Calculated properties

Formula & Symmetry & Functional & Volume of the unit cell [Å³] & Number of formula units Z \\
\hline
hexagonal NiCo$_2$SiGe & #187 & SevenNet-l3i5 (machine-learned potential) & 61.76 & 1 \\